{"formula": "Ba3YInS6", "sg": "R-3c, No. 167", "xc": "r²SCAN+rVV10 and r²SCAN", "band center of the strongest IR absorption [cm^-1]": 180, "integrated molar absorption coefficient of the strongest IR band [km/mol]": 1629, "total IR intensity [km/mol]": 4798, "highest polar LO phonon frequency [cm^-1]": 313}
{"formula": "Li5InO4", "sg": "P2/m, No. 10", "xc": "HSE06", "V/N [Å³/atom]": 9.1}
{"formula": "Bi6RuO12", "sg": "P-1, No. 2", "xc": "HSE06", "calculated bandgap energy [eV]": 0.43}
{"formula": "PbTiO3", "sg": "Imma, No. 74", "xc": "r²SCAN", "effective mass of electrons along the crystallographic a axis [mₑ]": 0.73, "effective mass of electrons along the crystallographic c axis [mₑ]": 0.74, "effective electron mass in the b direction [mₑ]": 0.85}